{"compound": "arsenopyrite-type RuSbTe", "system": "Sb/Te site exchange, charge: 0", "method": "DFT (r2SCAN)", "formation energy of a close antisite pair [eV]": 0.02}
{"compound": "Ni₂W(CN)₈", "space_group": "I4/mcm, #140", "system": "Ni/W site exchange, charge: 0", "method": "DFT (r2SCAN)", "formation energy of a close antisite pair [eV]": 3.24}
{"compound": "titanium tantalum carbide (TiTa₃C₄)", "space_group": "Pm-3m, #221", "system": "Ta/Ti site exchange, charge: 0", "method": "DFT (r2SCAN)", "formation energy of a close antisite pair [eV]": 0.09}
{"compound": "Ag6SiO4(SO4)", "space_group": "I41/amd", "system": "Ag and Si on each other's sites, charge: 0", "method": "DFT (r2SCAN)", "formation energy of a close antisite pair [eV]": 6.11}
{"compound": "CsEuSiS₄", "space_group": "P2₁2₁2₁, #19", "system": "Eu/Si site exchange, charge: 0", "method": "r2SCAN+rVV10", "remark": "ends as another defect, in which an exchanged atom lies far from the site that it was given", "formation energy of a close antisite pair [eV]": 2.43}